With DFT-r2SCAN, we obtain for Y<sub>2</sub>Cu<sub>2</sub>Zn<sub>15</sub> (R-3m, #166) a ⟨V<sub>Bader</sub>⟩(Y) of 16.3 Å³, a ⟨V<sub>Bader</sub>⟩(Cu) of 14.6 Å³ and a ⟨V<sub>Bader</sub>⟩(Zn) of 15.1 Å³.
With DFT-r2SCAN, we obtain for Sr2InSn5 (Immm) a ⟨V<sub>Bader</sub>⟩(Sr) of 19.8 Å³, a ⟨V<sub>Bader</sub>⟩(In) of 28.5 Å³ and a ⟨V<sub>Bader</sub>⟩(Sn) of 32.1 Å³.
With r2SCAN+rVV10, we obtain for C<sub>5</sub>H<sub>10</sub>N<sub>2</sub>O (Cc, #9) a ⟨V<sub>Bader</sub>⟩(C) of 9.5 Å³, a ⟨V<sub>Bader</sub>⟩(H) of 5.6 Å³, a ⟨V<sub>Bader</sub>⟩(O) of 20.2 Å³ and a ⟨V<sub>Bader</sub>⟩(N) of 14.8 Å³.
Calculations on W<sub>3</sub>Cr (Fm-3m, #225) with DFT-r2SCAN yield a ⟨V<sub>Bader</sub>⟩(W) of 16.3 Å³ and a ⟨V<sub>Bader</sub>⟩(Cr) of 10.8 Å³.
Calculations on Ba<sub>5</sub>AlRh<sub>2</sub>O<sub>11</sub> (Pnma, #62) with DFT-r2SCAN yield a ⟨V<sub>Bader</sub>⟩(Ba) of 23.4 Å³, a ⟨V<sub>Bader</sub>⟩(Al) of 3.4 Å³, a ⟨V<sub>Bader</sub>⟩(Rh) of 10.2 Å³ and a ⟨V<sub>Bader</sub>⟩(O) of 14.4 Å³.
With DFT-r2SCAN, we obtain for Ba<sub>2</sub>Pd<sub>6</sub>InBi (C2/m, #12) a ⟨V<sub>Bader</sub>⟩(Ba) of 28.0 Å³, a ⟨V<sub>Bader</sub>⟩(Pd) of 23.2 Å³, a ⟨V<sub>Bader</sub>⟩(In) of 21.6 Å³ and a ⟨V<sub>Bader</sub>⟩(Bi) of 28.4 Å³.
With DFT-r2SCAN, we obtain for La<sub>3</sub>Fe<sub>2</sub>Al<sub>3</sub> (C2/m, #12) a ⟨V<sub>Bader</sub>⟩(La) of 24.8 Å³, a ⟨V<sub>Bader</sub>⟩(Fe) of 21.3 Å³ and a ⟨V<sub>Bader</sub>⟩(Al) of 23.6 Å³.
With DFT-r2SCAN, we obtain for CaAu<sub>2</sub>Ga (Pnma, #62) a ⟨V<sub>Bader</sub>⟩(Ca) of 13.7 Å³, a ⟨V<sub>Bader</sub>⟩(Au) of 26.1 Å³ and a ⟨V<sub>Bader</sub>⟩(Ga) of 15.5 Å³.
Calculations on Hf<sub>3</sub>Ni<sub>4</sub>Ge<sub>4</sub> (Immm, #71) with DFT-r2SCAN yield a ⟨V<sub>Bader</sub>⟩(Hf) of 13.7 Å³, a ⟨V<sub>Bader</sub>⟩(Ni) of 12.8 Å³ and a ⟨V<sub>Bader</sub>⟩(Ge) of 17.3 Å³.
With DFT-r2SCAN, we obtain for Sr<sub>2</sub>IrZn<sub>6</sub> (P-3m1, #164) a ⟨V<sub>Bader</sub>⟩(Sr) of 18.2 Å³, a ⟨V<sub>Bader</sub>⟩(Ir) of 27.3 Å³ and a ⟨V<sub>Bader</sub>⟩(Zn) of 18.6 Å³.
Calculations on Ba<sub>2</sub>Ag<sub>3</sub>Ga<sub>5</sub> (Ibam, #72) with DFT-r2SCAN yield a ⟨V<sub>Bader</sub>⟩(Ba) of 26.5 Å³, a ⟨V<sub>Bader</sub>⟩(Ag) of 24.1 Å³ and a ⟨V<sub>Bader</sub>⟩(Ga) of 21.2 Å³.
With DFT-r2SCAN, we obtain for CaNi<sub>4</sub>Si<sub>4</sub> (I4/m, #87) a ⟨V<sub>Bader</sub>⟩(Ca) of 14.6 Å³, a ⟨V<sub>Bader</sub>⟩(Ni) of 15.9 Å³ and a ⟨V<sub>Bader</sub>⟩(Si) of 13.1 Å³.
Calculations on NbNi<sub>2</sub>Pd (Pmmn, #59) with DFT-r2SCAN yield a ⟨V<sub>Bader</sub>⟩(Nb) of 12.6 Å³, a ⟨V<sub>Bader</sub>⟩(Ni) of 12.1 Å³ and a ⟨V<sub>Bader</sub>⟩(Pd) of 15.8 Å³.
With r2SCAN+rVV10, we obtain for Cs<sub>3</sub>Ca<sub>2</sub>PbI<sub>9</sub> (P-3m1, #164) a ⟨V<sub>Bader</sub>⟩(Cs) of 46.2 Å³, a ⟨V<sub>Bader</sub>⟩(Ca) of 14.0 Å³, a ⟨V<sub>Bader</sub>⟩(Pb) of 25.0 Å³ and a ⟨V<sub>Bader</sub>⟩(I) of 56.1 Å³.
With r2SCAN+rVV10, we obtain for PtIn6Bi2 (P-62m) a ⟨V<sub>Bader</sub>⟩(Pt) of 24.7 Å³, a ⟨V<sub>Bader</sub>⟩(In) of 24.1 Å³ and a ⟨V<sub>Bader</sub>⟩(Bi) of 32.7 Å³.
Calculations on C<sub>16</sub>H<sub>16</sub>N<sub>2</sub>OS (P-1, #2) with r2SCAN+rVV10 yield a ⟨V<sub>Bader</sub>⟩(C) of 10.1 Å³, a ⟨V<sub>Bader</sub>⟩(H) of 6.3 Å³, a ⟨V<sub>Bader</sub>⟩(O) of 16.9 Å³, a ⟨V<sub>Bader</sub>⟩(N) of 13.8 Å³ and a ⟨V<sub>Bader</sub>⟩(S) of 30.5 Å³.
With r2SCAN+U, we obtain for Ca2CoWO6 (P21/c) a ⟨V<sub>Bader</sub>⟩(Ca) of 11.3 Å³, a ⟨V<sub>Bader</sub>⟩(Co) of 9.0 Å³, a ⟨V<sub>Bader</sub>⟩(W) of 8.4 Å³ and a ⟨V<sub>Bader</sub>⟩(O) of 12.7 Å³.
With DFT-r2SCAN, we obtain for Y<sub>2</sub>InPb<sub>3</sub> (Cmmm, #65) a ⟨V<sub>Bader</sub>⟩(Y) of 18.2 Å³, a ⟨V<sub>Bader</sub>⟩(In) of 27.7 Å³ and a ⟨V<sub>Bader</sub>⟩(Pb) of 33.7 Å³.
With DFT-r2SCAN, we obtain for V2Mn3CoGa2 (R3m) a ⟨V<sub>Bader</sub>⟩(V) of 11.6 Å³, a ⟨V<sub>Bader</sub>⟩(Mn) of 13.1 Å³, a ⟨V<sub>Bader</sub>⟩(Co) of 14.1 Å³ and a ⟨V<sub>Bader</sub>⟩(Ga) of 15.3 Å³.
With DFT-r2SCAN, we obtain for LaYCu2Ga2 (P-3m1) a ⟨V<sub>Bader</sub>⟩(La) of 24.0 Å³, a ⟨V<sub>Bader</sub>⟩(Y) of 15.1 Å³, a ⟨V<sub>Bader</sub>⟩(Cu) of 19.7 Å³ and a ⟨V<sub>Bader</sub>⟩(Ga) of 22.8 Å³.
Calculations on Ag7Zn2Sn2 (Cm) with DFT-r2SCAN yield a ⟨V<sub>Bader</sub>⟩(Ag) of 18.5 Å³, a ⟨V<sub>Bader</sub>⟩(Zn) of 14.3 Å³ and a ⟨V<sub>Bader</sub>⟩(Sn) of 21.7 Å³.
With r2SCAN+U, we obtain for CoPuF<sub>6</sub> (R-3, #148) a ⟨V<sub>Bader</sub>⟩(Co) of 9.1 Å³, a ⟨V<sub>Bader</sub>⟩(Pu) of 16.5 Å³ and a ⟨V<sub>Bader</sub>⟩(F) of 16.0 Å³.
Calculations on Hg<sub>3</sub>MoSe<sub>2</sub>F<sub>6</sub> (P-1, #2) with r2SCAN+U yield a ⟨V<sub>Bader</sub>⟩(Hg) of 24.6 Å³, a ⟨V<sub>Bader</sub>⟩(Mo) of 10.5 Å³, a ⟨V<sub>Bader</sub>⟩(Se) of 26.9 Å³ and a ⟨V<sub>Bader</sub>⟩(F) of 14.8 Å³.
Calculations on La<sub>7</sub>Ir<sub>5</sub>In<sub>6</sub>Ge<sub>3</sub> (P-6, #174) with DFT-r2SCAN yield a ⟨V<sub>Bader</sub>⟩(La) of 22.7 Å³, a ⟨V<sub>Bader</sub>⟩(Ir) of 26.5 Å³, a ⟨V<sub>Bader</sub>⟩(In) of 25.1 Å³ and a ⟨V<sub>Bader</sub>⟩(Ge) of 22.8 Å³.
Calculations on Sc2HfCo2 (C2/c) with DFT-r2SCAN yield a ⟨V<sub>Bader</sub>⟩(Sc) of 11.9 Å³, a ⟨V<sub>Bader</sub>⟩(Hf) of 19.5 Å³ and a ⟨V<sub>Bader</sub>⟩(Co) of 22.1 Å³.
Calculations on Ba<sub>2</sub>InMoO<sub>6</sub> (R-3m, #166) with r2SCAN+U yield a ⟨V<sub>Bader</sub>⟩(Ba) of 23.3 Å³, a ⟨V<sub>Bader</sub>⟩(In) of 11.1 Å³, a ⟨V<sub>Bader</sub>⟩(Mo) of 9.0 Å³ and a ⟨V<sub>Bader</sub>⟩(O) of 13.7 Å³.
Calculations on Ca<sub>3</sub>Sc<sub>2</sub>Bi<sub>4</sub> (C2/m, #12) with r2SCAN+rVV10 yield a ⟨V<sub>Bader</sub>⟩(Ca) of 16.0 Å³, a ⟨V<sub>Bader</sub>⟩(Sc) of 14.1 Å³ and a ⟨V<sub>Bader</sub>⟩(Bi) of 49.8 Å³.
With r2SCAN+rVV10, we obtain for SiBiP (Pc) a ⟨V<sub>Bader</sub>⟩(Si) of 12.6 Å³, a ⟨V<sub>Bader</sub>⟩(Bi) of 33.6 Å³ and a ⟨V<sub>Bader</sub>⟩(P) of 28.4 Å³.
With DFT-r2SCAN, we obtain for Ba<sub>2</sub>IrGa<sub>3</sub> (P6<sub>3</sub>/mmc, #194) a ⟨V<sub>Bader</sub>⟩(Ba) of 26.3 Å³, a ⟨V<sub>Bader</sub>⟩(Ir) of 27.0 Å³ and a ⟨V<sub>Bader</sub>⟩(Ga) of 22.1 Å³.
With DFT-r2SCAN, we obtain for Cs<sub>2</sub>Al<sub>2</sub>GeSi (P4mm, #99) a ⟨V<sub>Bader</sub>⟩(Cs) of 39.1 Å³, a ⟨V<sub>Bader</sub>⟩(Al) of 10.4 Å³, a ⟨V<sub>Bader</sub>⟩(Ge) of 38.7 Å³ and a ⟨V<sub>Bader</sub>⟩(Si) of 39.2 Å³.
With DFT-r2SCAN, we obtain for La<sub>3</sub>PtCu<sub>3</sub> (Imm2, #44) a ⟨V<sub>Bader</sub>⟩(La) of 24.9 Å³, a ⟨V<sub>Bader</sub>⟩(Pt) of 26.1 Å³ and a ⟨V<sub>Bader</sub>⟩(Cu) of 22.1 Å³.
With DFT-r2SCAN, we obtain for BaAu<sub>4</sub> (C2/m, #12) a ⟨V<sub>Bader</sub>⟩(Ba) of 25.6 Å³ and a ⟨V<sub>Bader</sub>⟩(Au) of 24.3 Å³.